First-principles data

| compound | symmetry | method | spin-orbit split-off energy Δ_SO (r2SCAN) [eV] | VB-edge spin splitting Δ_v from r2SCAN [meV] | linear-in-k spin-splitting parameter of the valence band edge from r²SCAN [eV Å] | Rashba contribution to the spin texture at the valence band edge (r2SCAN) [%] | uniaxial share of the spin texture around the valence band maximum, calculated with r2SCAN [%] |
|---|---|---|---|---|---|---|---|
| AlCuSi2As4 | I-4 | r2SCAN with spin-orbit coupling | 0.183 | 0.000 | 0.13 | 0.00 | 50 |